Calculated properties

Measurements on Fe2GeO4 (Fd-3m) find a density of 5.55 g/cm³ (spinel). Calculations on iron orthogermanate (Fe₂GeO₄) [Fd3̄m, #227] with r²SCAN+U yield a density of 5.49 g/cm³ and a decomposition energy (negative if stable) of -42 meV/atom.